Calculations on PtTe2 (space group P-3m1) with LDA yield a volume of the conventional unit cell of 70.47 Å³ and a number of atoms in the cell of 3.
With r²SCAN, we obtain for Li6TiSi (space group P4/mmm) a volume of the conventional unit cell (8 atoms) of 168.7 Å³ and a volume per atom of 21.09 Å³.
Calculations on In3AlAs2SbP (space group Cm) with mBEEF yield a cell volume of 444.5 Å³ and a number of formula units Z of 2.
Calculations on wurtz-kesterite Li2ZnSnSe4 with r²SCAN yield a unit-cell volume (Z = 2) of 398.4 Å³.
Calculations on TiMo2SiN2 (space group P4mm) with PBEsol yield a conventional cell volume (6 atoms) of 70.67 Å³.
Calculations on Ca4Zr4S11O (space group P1) with SevenNet-l3i5 (machine-learned potential) yield a unit cell volume (Z = 1) of 436.8 Å³.
With MACE-MPA-0 (machine-learned potential), we obtain for MgAuAl4 (space group C2/m) a unit cell volume of 205.9 Å³ and a number of formula units Z of 2.
With PBEsol, we obtain for TaZrC (space group P3m1) a unit-cell volume (Z = 1) of 44.80 Å³.
Calculations on Ti4C2PSe (space group P-6m2) with PBEsol yield a unit cell volume of 101.0 Å³, a number of formula units Z of 1 and a volume per atom of 12.63 Å³.
With SevenNet-l3i5 (machine-learned potential), we obtain for pyrochlore Sc2Si2O7 (space group Fd-3m) a unit cell volume of 823.3 Å³, a number of atoms in the cell of 88 and a volume per atom of 9.355 Å³.
Calculations on La3SiN (space group Cmcm) with MACE-MPA-0 (machine-learned potential) (remark: doubtful: it relaxed to a cell whose proportions differ from the given one's by over 8%) yield a cell volume (20 atoms) of 492.0 Å³.
With r²SCAN, we obtain for MgZnB24C4 (space group Imm2) a volume of the unit cell of 433.8 Å³, a number of formula units Z of 2 and a volume per atom of 7.230 Å³.
Calculations on HoCuAl (space group P-62m) with r²SCAN yield a unit-cell volume (9 atoms) of 167.8 Å³ and a volume per atom of 18.64 Å³.
Calculations on ordered Hf0.5Ti1.5SiC3 (space group P3m1) with PET-MAD-S 1.6+D3(BJ) (machine-learned potential) yield a unit cell volume of 149.3 Å³ and a number of atoms in the cell of 12.
Calculations on V3Ru3Pt2 (space group Pmmm) with r²SCAN yield a volume of the conventional unit cell (Z = 1) of 110.9 Å³.
With MACE-MPA-0 (machine-learned potential), we obtain for TiTaGe2 (space group P4/mmm) a unit-cell volume of 65.43 Å³ and a number of atoms in the cell of 4.